First-principles data

formula & space group & theory & heat of formation [eV/atom] \\
\hline
Sn5Nb3O12F & P63/m & r²SCAN & -2.01 \\